First-principles data

formula, space group, functional, site magnetic moment (max.) [Bohr magnetons], magnetization [T]
monoclinic Ru3Sr2O10, "C2/m, #12", r²SCAN, 0.99, 0.00